Simulation summary

Formula; Symmetry; Method; Remark; Energy of mixing from CuHg2BS4 and CuZn2BS4 in the I-4 structure [meV/atom]
B1 Cu1 Hg1 S4 Zn1; I-4, No. 82; PBEsol; doubtful: the cell and its end members may not have kept one structure; -11.59